Calculated properties

Formula & Symmetry & Method & Remark & Result \\
\hline
VRhGa & I4mm & HSE03 & - & cell volume 80.94 Å³; number of atoms in the cell 6 \\
MnInAl$_2$ & I4/mmm & HISS & doubtful & volume of the conventional unit cell (Z = 2) 147.7 Å³; volume per atom 18.46 Å³ \\
Mn2Co12P7 & P21/m & DFT (r2SCAN) & - & unit cell volume (42 atoms) 463.3 Å³ \\
Fe6CoNi & P4/mmm & MACE-MPA-0 (machine-learned potential) & - & volume of the unit cell (Z = 1) 94.27 Å³ \\